DFT results

Formula  Symmetry  Theory  Remark  Result
Cu₂Se₃  #166  DFT-LDA  -  cell volume (hexagonal axes, 15 atoms) 253.4 Å³; volume per atom 16.89 Å³
LaBP2  I-42d  HSE06+D3  -  cell volume (16 atoms) 274.2 Å³
Rb2OsO4  P-62m  HSE06 hybrid DFT  -  cell volume 126.7 Å³; number of atoms in the cell 7
monoclinic scandium oxide fluoride  -  vdW-DF3-opt2  -  cell volume (Z = 4) 137.2 Å³
NaLaTa2O6  Fm-3m  DFT (PBEsol)  -  cell volume (40 atoms) 508.9 Å³
MoZn₄N₄  #1  r2SCAN meta-GGA  -  cell volume 910.1 Å³; number of formula units Z 8
Li2IrSi3  P63/mmc  r2SCAN meta-GGA  -  cell volume (Z = 2) 169.2 Å³
SnZnGe₂O₆  #15  r2SCAN meta-GGA  -  cell volume 585.6 Å³; number of formula units Z 4; volume per atom 14.64 Å³
Pt₅Ge  #12  DFT (PBEsol)  -  cell volume 181.4 Å³; number of atoms in the cell 12; volume per atom 15.12 Å³
CoMo₂As₃  #62  r2SCAN+rVV10  -  cell volume (Z = 4) 368.2 Å³
Sn₂RhLa  #63  r2SCAN+D3(BJ)-ATM  -  cell volume (Z = 4) 394.2 Å³
ZnIrBa₂O₆  #225  MACE-MPA-0 (machine-learned potential)  not the ground state  cell volume (40 atoms) 556.7 Å³; volume per atom 13.92 Å³
SiGe₅O₁₂  #8  DFT (PBEsol)  -  cell volume (36 atoms) 531.1 Å³; volume per atom 14.75 Å³
MgCdZn3O5  R3m  PET-OMat-S+D3(BJ) (machine-learned potential)  -  cell volume (hexagonal axes) 386.7 Å³; number of atoms in the cell 30
Zn₄SeTe₃  #25  Stillinger-Weber (force field)  -  cell volume 215.4 Å³; number of atoms in the cell 8; volume per atom 26.92 Å³
CdAg₂O₄  #141  r2SCANh  -  cell volume (28 atoms) 401.0 Å³; volume per atom 14.32 Å³
CuNiLa₂Sb₄  #115  PET-OMat-S (machine-learned potential)  -  cell volume (Z = 1) 197.7 Å³
KPb2UBr8  P2/m  r2SCAN+U  -  cell volume 459.2 Å³; number of atoms in the cell 12; volume per atom 38.27 Å³
WTa₂B₂  #127  DFT (PBEsol)  -  cell volume 120.1 Å³; number of formula units Z 2
Fe2Co2Al  R-3m  r2SCAN meta-GGA  -  cell volume (hexagonal axes, Z = 3) 174.3 Å³
Al₂YScN₄  #10  DFT (PBEsol)  -  cell volume (Z = 1) 84.22 Å³
Fe2PtCoNi5  Cm  MACE-MPA-0 (machine-learned potential)  -  cell volume (Z = 2) 212.3 Å³
8H-zinc(II) sulfide  #186  PET-OMAD-S (machine-learned potential)  -  cell volume (Z = 8) 307.6 Å³
Zn₂RuLa₃  #123  HSE06 hybrid DFT  -  cell volume 153.2 Å³; number of formula units Z 1